compound; space group; case; functional; remark; result; measured
InAl2P3; Imm2, orthorhombic; biaxially strained by -1.2% in the (001) plane; PBEsol; -; "lattice constant a 3.908 Å; lattice constant b 11.72 Å; lattice constant c 5.668 Å; density 3.348 g/cm³; mean distance to the nearest neighbour 2.379 Å; shortest distance from In to its first shell of neighbours 2.512 Å"; -
ZnPtTeO6; P-31c, trigonal; -; r²SCAN; -; "highest phonon frequency 692 cm-1; mean phonon frequency 393 cm-1; Debye temperature of the mean phonon frequency 755 K; widest phonon gap 113 cm-1; zero point energy 73.1 meV/atom; isochoric specific heat at 298 K 0.337 J/(g K)"; -
ZrTi3O8; I-42d, tetragonal; (112)-oriented surface; r2SCAN+rVV10; -; surface energy 0.96 J/m2; -
LaRuGeSi2; I4mm, tetragonal; Lu_La, 1 in every 9 substituted; HSE12s; -; density of states within about 0.4 eV of the Fermi level 0.297 states/eV per atom; -
K3Au3Sb2; R-3m, rhombohedral; O_Sb; r2SCAN+rVV10 with HSE06 band edges; -; "unpaired electrons (charge +1) 0.00; unpaired electrons (charge 0) 1; unpaired electrons (charge -1) 0.00"; -
CuPO3; R-3, rhombohedral; negative charge carriers (e⁻); HSE06 with spin–orbit coupling; -; "Seebeck coefficient at 300 K (doping 1e+18 per cm³) -475 μV/K; Seebeck coefficient at 300 K (doping 1e+19 per cm³) -280 μV/K; Seebeck coefficient at 300 K (doping 1e+20 per cm³) -110 μV/K; Seebeck coefficient at 300 K (doping 1e+21 per cm³) -24 μV/K"; -
Ta2Be17; R-3m, rhombohedral; -; r²SCAN; -; "interband ε2 (3 eV) 13; interband ε2 (5 eV) 12"; -
C15H17Cl2NO2; P-1, triclinic; -; r2SCAN+rVV10 shifted to the HSE06 gap; -; "refractive index at 589 nm (nearly perpendicular to the ab plane) 1.56; refractive index at 589 nm (at 32° from b) 1.80; refractive index at 589 nm (at 18° from a) 1.81"; -
Al2Se2S; Imm2, orthorhombic; negative charge carriers (e⁻); HSE06 with spin–orbit coupling; -; "Seebeck coefficient at 600 K (doping 1e+18 per cm³) -525 μV/K; Seebeck coefficient at 600 K (doping 1e+19 per cm³) -333 μV/K; Seebeck coefficient at 600 K (doping 1e+20 per cm³) -171 μV/K; Seebeck coefficient at 600 K (doping 1e+21 per cm³) -61 μV/K"; -
NdCu4Al8; I4/mmm, tetragonal; -; r²SCAN; -; states at the Fermi level 0.24 per eV per atom; -
2H-AgAlO2; -; temperature: 600 K; r²SCAN; -; "frequency below which heat is carried (50%) 137 cm-1; frequency below which heat is carried (90%) 413 cm-1"; -
TiFe4In; F-43m, cubic; -; AM05; doubtful; "density of states within about 0.2 eV of the Fermi level 0.679 states/eV per atom; spin polarisation near the Fermi level 12.68 %; largest spin moment on one atom 1.965 μB"; -
Cs3Sc2NpTe6; C2/m; -; r2SCAN+rVV10; -; "cohesive energy 4.02 eV/atom; density 5.53 g/cm³; formation energy with spin-orbit coupling -1.437 eV/atom"; -
Au3BrI2; Imm2, orthorhombic; -; PBEsol; doubtful: the gap is so narrow that the bands may be crossed or inverted; calculated band gap 0.14 eV; -
AgTa2F12; P-1; -; r2SCAN+rVV10; -; "energy above hull 0.0 meV/atom; cohesive energy 5.10 eV/atom; density 5.54 g/cm³; formation energy with spin-orbit coupling -3.066 eV/atom"; -
Sr2PdAg; P2_1/m, monoclinic; -; MACE-MPA-0 (machine-learned potential); -; lowest optical phonon at the zone centre (negative if imaginary) 50.29 cm⁻¹; -
LiNb3O8; P2_1/c, monoclinic; -; HSEsol; -; static dielectric constant 33.0; static permittivity = 34
Rb2PbIn2O6; C2/m, monoclinic; -; r²SCAN; -; "electron density of states mass 0.39 m_e; effective density of conduction states at 300 K 6e+18 per cm³; distance to the next conduction band 3.23 eV; hole mass 4.6 m_e; hole density of states mass 11 m_e; effective density of valence states at 300 K 9.7e+20 per cm³"; -
Sr2MgBi2; Cmc2_1, orthorhombic; -; r2SCAN+rVV10; -; "hole mass (along c) 0.34 m_e; hole mass (along b) 0.66 m_e; hole mass (along a) 0.95 m_e"; -
Gd2Zn6Ge3; P-62m, hexagonal; -; r²SCAN; -; "interband ε2 (0.5 eV) 11; interband ε2 (0.75 eV) 17; interband ε2 (1 eV) 24; interband ε2 (1.25 eV) 22; interband ε2 (1.5 eV) 28; interband ε2 (2 eV) 34"; -
CrSn2O6; Pbcn, orthorhombic; -; r2SCAN+U+rVV10; -; formation energy -1.96 eV/atom; -
SnZn2SeTe2; P3m1; -; HSE06; -; calculated smallest direct gap 1.455 eV; -
InAl2Sb3; Cc; -; HSE06 with spin–orbit coupling; -; undoped Seebeck coefficient with scattering by density of states (900 K) 175 μV/K; -
Mg3ZnO4; P3m1; +2% uniaxial strain along [0001]; PET-MAD-S 1.6 (machine-learned potential); -; "energy relative to the unstrained cell 2.633 meV/atom; uniaxial stress, positive in tension 3.564 GPa"; -
RbZnIBr2; P2_1/m, monoclinic; -; HSE06; -; calculated band gap 4.68 eV; -
YAg5; F-43m, cubic; -; PBEsol; -; lowest optical phonon at the zone centre (negative if imaginary) 39.85 cm⁻¹; -
C12H6Li2O4; P2_1/c, monoclinic; negative charge carriers (e⁻); HSE06 with spin–orbit coupling; -; "highest power factor over relaxation time (300 K) 13 ×10¹⁰ W/(m K² s); highest power factor over relaxation time (600 K) 17 ×10¹⁰ W/(m K² s); highest power factor over relaxation time (900 K) 18 ×10¹⁰ W/(m K² s)"; -
YAu2Ga2; I4/mmm, tetragonal; -; r²SCAN; -; "absorption of a small sphere in water (400 to 700 nm) 23 μm²/μm³; absorption of a small sphere in water (700 to 1350 nm) 4.5 μm²/μm³"; -
Be4Se3O; P-43m, cubic; -1% uniaxial strain parallel to [110]; PBEsol; -; volume 13.9 Å³/atom; -
Cs2HfSe3; Cmcm, orthorhombic; -; r²SCAN; doubtful; hole mass (harmonic mean over directions) 0.541 m_e; -
NiGe3; P-3m1, trigonal; -; r²SCAN; -; volume 16.6 Å³/atom; -
La2Rh4SnGe3; P-4m2, tetragonal; -; r²SCAN; metallic, and in good metals electrons carry most of the heat; "bulk over shear modulus 2.93; longitudinal sound speed 4.73 km/s; transverse sound speed 2.29 km/s; mean sound speed 2.57 km/s; Debye temperature 286 K; minimum lattice thermal conductivity 0.72 W/(m K)"; -